Computed values

Q: What does r2SCAN+rVV10 give for Cl6 Ge1 K2 Sr1 in R3, no. 146?
A: The volume per atom is 29.9 Å3/atom.

Task: estimate the r2SCAN meta-GGA result for Sc1 Ti1 in Pbcm, no. 57.
Answer: volume per atom 21.5 Å3/atom